First-principles data

Task: estimate the r²SCAN result for CaCu2Zn3O6 in P31m.
Answer: energy of formation -1.47 eV/atom